Task: estimate the HSE06+D3(BJ) result for Sc₂Cl₂I₃Br (P1, triclinic).
Answer: conventional cell volume (8 atoms) 258.7 Å³

Task: estimate the PBEsol result for SrCaCu2P2 (P-3m1).
Answer: cell volume 113.5 Å³ and number of atoms in the cell 6